DFT results

* Cu2GeS2Te (Imm2), +1% uniaxial strain along [010]: DFT (r2SCAN) maximum first-shell Te–neighbour separation r_max 2.625 angstrom, mean ε_trans -0.265 %